Computed values

| Compound | Space group | System | Theory | Adsorption energy of atomic hydrogen on a surface anion [eV] |
|---|---|---|---|---|
| CaAgVO₄ | Pnma, no. 62 | (001) surface plane | r2SCAN+U | 0.13 |